First-principles data

Sc₂TiN₂ (P3̄m1) was studied in r2SCAN+D4, where its cell volume equals 65.00 Å³ and its number of formula units Z equals 1.
Within DFT-PBE, D022-TiGa₃ is found to have a cell volume (8 atoms) of 127.4 Å³.
Ti₂Sn₃S₄Se₆ (Cm) was studied in rVV10, where its cell volume (Z = 2) equals 726.4 Å³.
Within DFT-r2SCAN, NaCu₂VS₄ (P4̄2m) is found to have a cell volume of 197.4 Å³, a number of atoms in the cell of 8 and a volume per atom of 24.68 Å³.
H-phase Ti₂AlC was studied in TM, where its cell volume (8 atoms) equals 109.8 Å³.
Ag₅CuIn₂ (Pmm2) was studied in MACE-MPA-0 (machine-learned potential), where its cell volume equals 145.7 Å³ and its number of atoms in the cell equals 8.
AlB2-type NbB2 (P6/mmm) was studied in PET-OMat-S (machine-learned potential), where its cell volume (Z = 1) equals 28.05 Å³ and its volume per atom equals 9.349 Å³.
Nd₂MnReSn₂ (P4̄m2) was studied in DFT-PBEsol, where its cell volume equals 140.1 Å³ and its number of atoms in the cell equals 6.
Within MACE-MPA-0 (machine-learned potential), Ni₇Hg (Fm3̄m) is found to have a cell volume (32 atoms) of 387.5 Å³.
Within DFT-PBEsol, PZT 50/50 (I4mm) is found to have a cell volume of 266.3 Å³ and a number of atoms in the cell of 20.
Within DFT-PBEsol, indium monotelluride-II is found to have a cell volume (Z = 4) of 233.7 Å³.
CaMgCo₂H₆ (P4/mmm) was studied in DFT-r2SCAN, where its cell volume equals 79.90 Å³ and its number of formula units Z equals 1.
Within DFT-HSE06, LaReO2N2 (C2/c) is found to have a cell volume of 347.0 Å³, a number of formula units Z of 4 and a volume per atom of 14.46 Å³.
MgZn₄S₃Te₂ (Imm2) was studied in DFT-r2SCAN, where its cell volume equals 473.3 Å³ and its number of formula units Z equals 2.
Zr₃C₂ (P3̄m1) was studied in DFT (LDA), where its cell volume equals 74.84 Å³, its number of atoms in the cell equals 5 and its volume per atom equals 14.97 Å³.
Rb₃NiV₂O₈ (P3̄m1) was studied in PBE+U, where its cell volume (Z = 1) equals 235.6 Å³.
GeVO(PO₄) (P1̄) was studied in r2SCAN+U, where its cell volume equals 199.5 Å³ and its number of atoms in the cell equals 16.
SiGe₂C (P6̄m2) was studied in DFT-PBE, where its cell volume (8 atoms) equals 129.0 Å³ and its volume per atom equals 16.12 Å³.
Within revPBE, copper dialuminide (P3̄m1) is found to have a cell volume (3 atoms) of 45.11 Å³ and a volume per atom of 15.04 Å³.
Within r2SCAN+U, Sr₃MnSnO₇ (I4mm) is found to have a cell volume (Z = 2) of 316.8 Å³.
Mo₂Co₃Al (Cmmm) was studied in SevenNet-l3i5 (machine-learned potential), where its cell volume (12 atoms) equals 153.2 Å³.
K₂Li₂PbO₄ (C2/m) was studied in DFT-r2SCAN, where its cell volume equals 242.4 Å³ and its number of formula units Z equals 2.
Pd₃Hg (Pm3̄m) was studied in vdW-DF-cx, where its cell volume equals 62.94 Å³ and its number of atoms in the cell equals 4.
Within DFT-PBEsol, KBi₂NbO₆ (C2/m) is found to have a cell volume of 615.6 Å³ and a number of atoms in the cell of 40.
scandium orthophosphate (P2₁/c) was studied in DFT-PBEsol, where its cell volume (12 atoms) equals 110.8 Å³ and its volume per atom equals 9.233 Å³.
Mg₂BiAsO₆ (Cmcm) was studied in DFT-r2SCAN, where its cell volume equals 523.2 Å³ and its number of formula units Z equals 4.
Sr₂Au₃ (Cmcm) was studied in PET-OMAD-S (machine-learned potential), where its cell volume equals 527.0 Å³, its number of formula units Z equals 4 and its volume per atom equals 26.35 Å³.
Within MACE-MPA-0 (machine-learned potential), HgF2 (Fm-3m) is found to have a cell volume of 182.3 Å³ and a number of formula units Z of 4.
Within MACE-MPA-0 (machine-learned potential), ZrCoH3 (Cmcm) is found to have a cell volume of 157.0 Å³, a number of atoms in the cell of 20 and a volume per atom of 7.848 Å³.
Within MACE-MPA-0+D3(BJ) (machine-learned potential), Ge₃Si₃N₈ (C2) is found to have a cell volume of 294.7 Å³ and a number of atoms in the cell of 28.
Within DFT-r2SCAN, CrB-type YbSi is found to have a cell volume (8 atoms) of 174.2 Å³.
Within DFT-PBEsol, Fe2SeTe (P-6m2) is found to have a cell volume of 64.67 Å³, a number of formula units Z of 1 and a volume per atom of 16.17 Å³.